Simulation summary

amorphous Ti0.9Hf0.1O2/4H-SiC; dielectric-dependent PBE0 (remark: a learned potential made the glass); theoretical insulator gap 4.67 eV
amorphous Ga0.7Ba0.3O1.35/Si; dielectric-dependent PBE0 (remark: a learned potential made the glass; this method failed its lab check); theoretical insulator gap 5.065 eV
amorphous Si0.8Ta0.2O2.1/4H-SiC; dielectric-dependent PBE0 (remark: a learned potential made the glass); theoretical insulator gap 8.24 eV
amorphous Zr0.9Al0.1O1.95 on Si; dielectric-dependent PBE0 (remark: a learned potential made the glass; this method failed its lab check); theoretical insulator gap 5.645 eV
amorphous Nb0.9Ga0.1O2.4/1L WS2; dielectric-dependent PBE0 (remark: a learned potential made the glass; this method failed its lab check); theoretical insulator gap 5.408 eV
amorphous Sc0.7Nb0.3O1.8 on Si; dielectric-dependent PBE0 (remark: a learned potential made the glass; this method failed its lab check); theoretical insulator gap 5.448 eV
amorphous Dy2Si2O7/3C-SiC; dielectric-dependent PBE0 (remark: a learned potential made the glass; this method failed its lab check; 4f levels left out); theoretical insulator gap 7.259 eV
amorphous Al0.8Zn0.2O1.4 on GaN; dielectric-dependent PBE0 (remark: a learned potential made the glass); theoretical insulator gap 6.454 eV
amorphous Si0.9Ti0.1O1.71N0.19/GaN; dielectric-dependent PBE0 (remark: a learned potential made the glass); theoretical insulator gap 7.403 eV
amorphous P2O5/4H-SiC; dielectric-dependent PBE0 (remark: a learned potential made the glass); theoretical insulator gap 8.908 eV
amorphous B0.7Ca0.3O1.35/GaN; dielectric-dependent PBE0 (remark: a learned potential made the glass); theoretical insulator gap 8.289 eV
amorphous Si2Sm2O7/GaN; dielectric-dependent PBE0 (remark: a learned potential made the glass; 4f levels left out); theoretical insulator gap 7.021 eV
amorphous SiO0.44N1.04/SiGe3; dielectric-dependent PBE0 (remark: a learned potential made the glass; this method failed its lab check); theoretical insulator gap 5.788 eV
amorphous Ta0.9Hf0.1O2.45/Ge; dielectric-dependent PBE0 (remark: a learned potential made the glass; this method failed its lab check); theoretical insulator gap 5.625 eV
amorphous Lu2O3/Ga2AsSb; dielectric-dependent PBE0 (remark: a learned potential made the glass; this method failed its lab check); theoretical insulator gap 5.494 eV
amorphous B0.8Al0.2O1.5/GaN; dielectric-dependent PBE0 (remark: a learned potential made the glass); theoretical insulator gap 9.316 eV